According to HSE06, Na2PdO2 (Cmc21) (remark: doubtful) has a me* of 1.25 m0.
At the r²SCAN level, MgCd4SeTe4 (Cm) shows a me* of 0.12 m0.
At the HSE06 level, CsScH2P2O8 (P21/c) (+3% uniaxial strain along [100]) (remark: doubtful: the result may have an error that comes from the set-up or the analysis) shows a me* of 2.09 m0.
At the PBEsol level, MgCdZnHgSe4 (Pm) (2 + 2 superlattice) shows a me* of 0.06 m0.
According to r²SCAN, B2Ga2Al3As7 (R3m) has a me* of 0.11 m0.
At the HSE06 level, Pb3O4 (Pbam) (+1% uniaxial strain along [100], other dimensions held) shows a me* of 0.47 m0.
At the r2SCAN+rVV10 level, YAgBr4 (C2/m) shows a me* of 1.10 m0.
According to r²SCAN, Sc3In2GaN6 (P2/m) (remark: doubtful) has a me* of 0.24 m0.
According to r2SCAN+rVV10, RuOBrCl (Imm2) has a me* of 0.50 m0.
At the r2SCAN+D3(BJ) level, SeO3 (P-421c) shows a me* of 0.67 m0.
According to r2SCAN+D3(BJ)-ATM, LiTaNb2O8 (Cm) (remark: doubtful) has a me* of 1.47 m0.
At the PBEsol level, CsRb5Au4I2 (C2) shows a me* of 0.44 m0.
At the r²SCAN level, Tl2Cu2HfS4 (C2/m) shows a me* of 0.49 m0.
At the TASK level, C6H4BCl3N2Se (C2/m) (at 4.5 GPa) shows a me* of 2.33 m0.
At the r2SCAN+rVV10 level, CH8BLiN2O (C2/c) shows a me* of 2.20 m0.
At the r2SCAN+rVV10 level, C6H18Cl4MnN2 (P21/c) shows a me* of 19.00 m0.
According to WC, Li3OI (Pm-3m) has a me* of 0.33 m0.
At the HSE06 level, BaSrAuBi (F-43m) shows a me* of 0.14 m0.
According to r2SCAN+SOC, Ca3Ga2As4 (C2/c) has a me* of 0.36 m0.
According to r2SCAN+D3(BJ)-ATM, YGaO3 (Pcca) has a me* of 0.39 m0.
According to r²SCAN, NaBeB3O6 (Pna21) has a me* of 0.61 m0.
According to r2SCAN+U, GaVF4 (C2/c) has a me* of 19.00 m0.
According to r²SCAN, Mg4GeS6 (Cc) has a me* of 0.36 m0.
According to r2SCAN+rVV10, C7H6O4 (P-1) has a me* of 2.70 m0.
According to r2SCAN+rVV10, C10H13ClN4O3 (P-1) has a me* of 5.10 m0.
According to r2SCAN+rVV10, C12H12Br4CuN2 (P-1) has a me* of 28.00 m0.
At the r²SCAN level, alpha-RbN3 shows a me* of 1.20 m0.
According to rVV10, alpha-PtO2 (P-3m1) has a me* of 0.86 m0.
At the r2SCAN+U+rVV10 level, Mg2VBr6 (C2/m) shows a me* of 5.00 m0.
According to r2SCAN+rVV10, C12H10O2 (P-1) has a me* of 3.10 m0.
According to r²SCAN, Bi4Nb2O11 (P-1) has a me* of 1.70 m0.
At the r²SCAN level, Cu4ScInAl2S4Se4 (C2) (+1% biaxial strain in the (100) plane) shows a me* of 0.21 m0.